{"formula": "RbTl2NpF8", "sg": "I-4m2, no. 119", "xc": "r2SCAN", "volume of the conventional unit cell (Z = 2) [Å³]": 454.8}
{"formula": "ZrSe2", "sg": "R-3m, no. 166", "xc": "r2SCAN+rVV10", "conventional cell volume (hexagonal axes) [Å³]": 253.5, "number of formula units Z": 3, "volume per atom [Å³]": 28.17}
{"formula": "BaRh2GaAs", "sg": "I4mm, no. 107", "xc": "r2SCAN+D3(BJ)-ATM+SOC", "conventional cell volume (10 atoms) [Å³]": 210.0}
{"formula": "NaAgGaAlO4", "sg": "P21, no. 4", "xc": "r2SCAN+rVV10", "unit cell volume (Z = 2) [Å³]": 204.3}
{"formula": "Sb2H8IBr", "sg": "P4mm, no. 99", "xc": "r2SCAN+D3(BJ)", "volume of the unit cell (Z = 1) [Å³]": 194.2}
{"formula": "Rh4NiAu", "sg": "P4/mmm, no. 123", "xc": "LDA", "volume of the conventional unit cell [Å³]": 80.02, "number of atoms in the cell": 6, "volume per atom [Å³]": 13.34}
{"formula": "MnF", "sg": "I4/mmm, no. 139", "xc": "r2SCAN+U", "cell volume V (8 atoms) [Å³]": 141.0, "volume per atom [Å³]": 17.62}
{"formula": "ordered Cd0.25Mg0.75Se", "sg": "Pmm2, no. 25", "xc": "LDA", "volume of the conventional unit cell (8 atoms) [Å³]": 205.7}
{"formula": "K7Ni2Cl4F7", "sg": "I4/mmm, no. 139", "xc": "r2SCAN", "volume of the unit cell [Å³]": 808.4, "number of atoms in the cell": 40}
{"formula": "NiO", "sg": "R-3m, no. 166", "xc": "LDA", "volume of the unit cell (hexagonal axes) [Å³]": 50.37, "number of formula units Z": 3}
{"formula": "Sn2CGe", "sg": "Pmm2, no. 25", "xc": "PBEsol+D3", "unit cell volume (4 atoms) [Å³]": 83.06}
{"formula": "GaAlPAs", "sg": "P3m1, no. 156", "xc": "LDA", "unit-cell volume [Å³]": 169.4, "number of formula units Z": 2, "volume per atom [Å³]": 21.17}
{"formula": "TiTaO4", "sg": "Cmmm, no. 65", "xc": "PBE", "volume of the unit cell (12 atoms) [Å³]": 137.3, "volume per atom [Å³]": 11.44}
{"formula": "NbZrN2", "sg": "P-6m2, no. 187", "xc": "MACE-MPA-0 (machine-learned potential)", "unit cell volume (Z = 1) [Å³]": 45.64}
{"formula": "WFeAs4", "sg": "P21/c, no. 14", "xc": "LDA", "cell volume V [Å³]": 195.2, "number of formula units Z": 2}
{"formula": "NaS", "sg": "Pm-3m", "xc": "PET-OMat-S (machine-learned potential)", "conventional cell volume [Å³]": 39.37, "number of atoms in the cell": 2}
{"formula": "MgS2", "sg": "R-3m, no. 166", "xc": "PET-OMAD-S (machine-learned potential)", "cell volume V (hexagonal axes) [Å³]": 181.6, "number of atoms in the cell": 9, "volume per atom [Å³]": 20.18}
{"formula": "full-Heusler LiPd2Ge", "xc": "r2SCAN", "unit cell volume [Å³]": 218.7, "number of formula units Z": 4}
{"formula": "V8Sn", "sg": "I4/mmm, no. 139", "xc": "PBEsol", "cell volume [Å³]": 249.8, "number of formula units Z": 2}
{"formula": "Co2RuNiCu3", "sg": "Fmm2, no. 42", "xc": "PBEsol", "unit cell volume (28 atoms) [Å³]": 314.8}
{"formula": "AgAl", "sg": "Pm, no. 6", "xc": "HSE06", "unit cell volume [Å³]": 133.7, "number of formula units Z": 4}
{"formula": "Sn2SSe", "sg": "R-3m", "xc": "PET-OMAD-S (machine-learned potential)", "cell volume V (hexagonal axes) [Å³]": 299.1, "number of atoms in the cell": 12, "volume per atom [Å³]": 24.93}
{"formula": "K2BaPtO4", "sg": "I-4m2, no. 119", "xc": "AM05", "unit cell volume [Å³]": 280.3, "number of formula units Z": 2}
{"formula": "TiNbCo4", "sg": "F-43m, no. 216", "xc": "MACE-MPA-0 (machine-learned potential)", "volume of the unit cell (24 atoms) [Å³]": 303.9}